Simulation summary

* PbMnCl6 (R-3): r2SCAN+U (remark: the magnetic order is undecided) largest site-resolved magnetic moment 3.21 μB, spontaneous magnetization 0.00 T, lowest energy among non-FM spin configurations, referenced to FM -1 meV per magnetic atom
* Rb2MnBr5 (P4/mmm): r2SCAN largest site-resolved magnetic moment 3.78 μB, spontaneous magnetization 0.00 T, lowest energy among non-FM spin configurations, referenced to FM -35 meV per magnetic atom
* Cs3Fe5O12 (Pm): r2SCAN+U largest site-resolved magnetic moment 3.98 μB, spontaneous magnetization 0.00 T, lowest energy among non-FM spin configurations, referenced to FM -21 meV per magnetic atom
* OsTcI4Cl2 (C2/m): r2SCAN+rVV10 largest site-resolved magnetic moment 1.73 μB, spontaneous magnetization 0.00 T, lowest energy among non-FM spin configurations, referenced to FM -44 meV per magnetic atom
* CoFeO3 (R-3): r2SCAN+rVV10 largest site-resolved magnetic moment 3.71 μB, spontaneous magnetization 0.00 T, lowest energy among non-FM spin configurations, referenced to FM -68 meV per magnetic atom
* Mn2PtBe2 (Cmmm): r2SCAN+rVV10 largest site-resolved magnetic moment 3.49 μB, spontaneous magnetization 0.00 T, Fermi-level spin polarization magnitude 0.0 %
* Rb2Ce2ZnTe5 (Cmcm): r2SCAN+rVV10 largest site-resolved magnetic moment 1.04 μB
* Cu3Cl4 (I-42m): r2SCAN largest site-resolved magnetic moment 0.25 μB, spontaneous magnetization 0.08 T, Fermi-level spin polarization magnitude 84 %, lowest energy among non-FM spin configurations, referenced to FM 4 meV per magnetic atom
* GdPtSi (Pnma): PBE largest site-resolved magnetic moment 6.96 μB, spontaneous magnetization 0.00 T, Fermi-level spin polarization magnitude 0.0 %, lowest energy among non-FM spin configurations, referenced to FM -7 meV per magnetic atom
* LaYNi2O6 (P21): r2SCAN largest site-resolved magnetic moment 1.29 μB, spontaneous magnetization 0.21 T, lowest energy among non-FM spin configurations, referenced to FM 5 meV per magnetic atom
* Cs2ZnMnF6 (P4/mmm): r2SCAN largest site-resolved magnetic moment 4.26 μB, spontaneous magnetization 0.00 T, lowest energy among non-FM spin configurations, referenced to FM -25 meV per magnetic atom
* CsMn2F6 (Fd-3m): PBE largest site-resolved magnetic moment 3.76 μB, spontaneous magnetization 0.68 T, Fermi-level spin polarization magnitude 100 %, lowest energy among non-FM spin configurations, referenced to FM 28 meV per magnetic atom